DFT results

hexagonal Y₃IrGa₅ (P-62m) | r2SCAN | resistivity times mean free path along worst axis: 28.8 ×10⁻¹⁶ Ω m²
MgRh4Sn2 (R-3m) | r2SCAN | resistivity times mean free path along worst axis: 14.1 ×10⁻¹⁶ Ω m²
hexagonal V₅Ge₃B (P6₃/mcm) | r2SCAN | resistivity times mean free path along worst axis: 40.8 ×10⁻¹⁶ Ω m²
hexagonal Sc₅ZrIn₃ (P6₃/mcm) | r2SCAN | resistivity times mean free path along worst axis: 73.3 ×10⁻¹⁶ Ω m² | spin polarisation of current: 34 %
Sc2Nb4Ga3C3 (C2/c) | r2SCAN | resistivity times mean free path along worst axis: 31.9 ×10⁻¹⁶ Ω m²
NiMn2O6 (P-31m) | r²SCAN+U | resistivity times mean free path along worst axis: 56.1 ×10⁻¹⁶ Ω m² | spin polarisation of current: 100 %
trigonal PdAu₃In₃Sn₃ (P3m1) | r2SCAN | resistivity times mean free path along worst axis: 32.0 ×10⁻¹⁶ Ω m²
rhombohedral CuTi₄S₈ (R-3m) | r2SCAN | resistivity times mean free path along worst axis: 160 ×10⁻¹⁶ Ω m²
monoclinic Ca₃Ac₂Sb₃O₁₄ (C2/m) | r2SCAN | resistivity times mean free path along worst axis: 750 ×10⁻¹⁶ Ω m² | spin polarisation of current: -100 %
hexagonal Ca₂RuGa₃ (P6₃/mmc) | r2SCAN | resistivity times mean free path along worst axis: 22.3 ×10⁻¹⁶ Ω m²
rhombohedral Zr₃N₂ (R-3m) | r2SCAN | resistivity times mean free path along worst axis: 26.4 ×10⁻¹⁶ Ω m²
YMg14Fe (Amm2) | r2SCAN | resistivity times mean free path along worst axis: 32.6 ×10⁻¹⁶ Ω m² | spin polarisation of current: 17 %
tetragonal Ni₁₂AlSn₃ (P4/mmm) | r2SCAN | resistivity times mean free path along worst axis: 50.8 ×10⁻¹⁶ Ω m² | spin polarisation of current: 25 %
Ca2Mn2Si2C (C2/m) | r2SCAN | resistivity times mean free path along worst axis: 106 ×10⁻¹⁶ Ω m²
Fe3Co7 (C2/m) | r2SCAN | resistivity times mean free path along worst axis: 7.80 ×10⁻¹⁶ Ω m² | spin polarisation of current: 64 %
tetragonal Ta₆RuRh (I4/mmm) | r2SCAN | resistivity times mean free path along worst axis: 19.3 ×10⁻¹⁶ Ω m²
tetragonal TbNiBC (P4/nmm) | r2SCAN | resistivity times mean free path along worst axis: 26.3 ×10⁻¹⁶ Ω m²
Mg5Zr3 (Cmmm) | r2SCAN | resistivity times mean free path along worst axis: 42.7 ×10⁻¹⁶ Ω m²
orthorhombic MnFeCuGe₂ (Pmma) | r2SCAN | resistivity times mean free path along worst axis: 22.3 ×10⁻¹⁶ Ω m² | spin polarisation of current: 63 %
orthorhombic CaAgIn (Imm2) | r2SCAN | resistivity times mean free path along worst axis: 27.1 ×10⁻¹⁶ Ω m²
BaIr4Ge6 (I-42m) | r2SCAN | resistivity times mean free path along worst axis: 224 ×10⁻¹⁶ Ω m²
orthorhombic CoIr (Pnma) | r2SCAN | resistivity times mean free path along worst axis: 9.33 ×10⁻¹⁶ Ω m² | spin polarisation of current: -35 %
tetragonal Ga₂SnBi₂ (I4/mmm) | r²SCAN+rVV10 | resistivity times mean free path along worst axis: 12.2 ×10⁻¹⁶ Ω m²
MnRhTe4 (P2/m) | r²SCAN+rVV10 | resistivity times mean free path along worst axis: 53.4 ×10⁻¹⁶ Ω m²